| formula | space group | functional | result |
|---|---|---|---|
| YIr3Zn2 | P6/mmm | r²SCAN | unit cell volume 100.6 Å³; number of formula units Z 1 |
| NbVO5 | P-1 | r²SCAN | unit-cell volume (Z = 2) 182.6 Å³; volume per atom 13.04 Å³ |
| ordered In0.5Al0.5As | P4/mmm | GGA-PBEsol | conventional cell volume (4 atoms) 82.15 Å³; volume per atom 20.54 Å³ |
| W3Au | Pm-3n | SevenNet-l3i5 (machine-learned potential) | unit cell volume (Z = 2) 132.5 Å³ |
| KTa2Te4 | Pmm2 | r²SCAN+rVV10 | unit cell volume 216.0 Å³; number of atoms in the cell 7 |
| LiCuRhF6 | C2/c | r²SCAN+U | volume of the conventional unit cell 387.4 Å³; number of formula units Z 4; volume per atom 10.76 Å³ |
| cubic antiperovskite Mg3NAs | - | SevenNet-0 (machine-learned potential) | volume of the conventional unit cell 76.43 Å³; number of formula units Z 1; volume per atom 15.29 Å³ |
| Li2Mg2Pt | R-3m | r²SCAN+rVV10 | conventional cell volume (hexagonal axes, Z = 3) 250.2 Å³ |
| CaCu2O3 | Cmmm | HSEsol | conventional cell volume (Z = 2) 139.2 Å³ |
| NbPtS3Se | Pm | r²SCAN+D3(BJ) | conventional cell volume 116.4 Å³; number of formula units Z 1 |
| Co4NiIrCu2 | P2/m | DFT-LDA | cell volume V (8 atoms) 86.84 Å³ |
| HfTaS2Se2 | P2/m | rVV10 | volume of the unit cell 136.0 Å³; number of formula units Z 1 |
| Y2SnS | R-3m | HSEsol | volume of the conventional unit cell (hexagonal axes) 287.7 Å³; number of formula units Z 3; volume per atom 23.97 Å³ |
| CsMgAgS2 | Cmme | HSE | unit cell volume (20 atoms) 565.9 Å³ |
| 3R-CuGaO2 | - | WC | cell volume (hexagonal axes, Z = 3) 132.7 Å³; volume per atom 11.06 Å³ |
| ZnPd2In | Fm-3m | PET-OMat-S (machine-learned potential) | unit-cell volume 261.0 Å³; number of formula units Z 4 |
| MgCd2HgO4 | R3m | PET-OMat-S (machine-learned potential) | unit cell volume (hexagonal axes) 386.4 Å³; number of formula units Z 3; volume per atom 16.10 Å³ |
| Hg2ZnN2 | I4/mmm | GGA-PBEsol | unit cell volume (Z = 2) 153.1 Å³; volume per atom 15.31 Å³ |
| HfTi5Co4Li6 | Amm2 | r²SCAN | cell volume 477.8 Å³; number of formula units Z 2 |
| Y5Ta2O12 | C2/m | r²SCAN | cell volume V 509.6 Å³; number of atoms in the cell 38 |
| Y2Pt3PdGa2 | P3m1 | GGA-PBEsol | volume of the unit cell (Z = 1) 145.9 Å³ |
| Mn3Ir2Pt3 | Ibam | GGA-PBE | conventional cell volume (32 atoms) 458.2 Å³ |
| LaPt2B2C | I4/mmm | r²SCAN | volume of the conventional unit cell 162.1 Å³; number of formula units Z 2; volume per atom 13.51 Å³ |
| WIrO6 | P4/mmm | r²SCAN | unit cell volume (Z = 1) 108.2 Å³ |